DFT results

1. AuInTe [P3m1]: r2SCAN+rVV10 Te 5s-band center vs. EF (occupied states) -11.25 eV, per-atom electron population of the occupied Te(5p) states 4.3, Te 5p-band center vs. EF (occupied states) -2.96 eV